DFT results

Within the RPA on the spins' coupling (on r2SCAN+U's orbitals), NaMo2(P2O7)2 in P1 (remark: too small to rank the orders) is found to have a FM stabilisation energy in the random-phase approximation (RPA) of 0.0 meV per magnetic atom.